Nb8C (space group P2_1/m, monoclinic) by DFT (r2SCAN) => volume of the unit cell 600.8 Å³, number of atoms in the cell 36
LaLuAl2O6 (space group Fm-3m) by DFT (PBEsol) => conventional cell volume (Z = 4) 411.0 Å³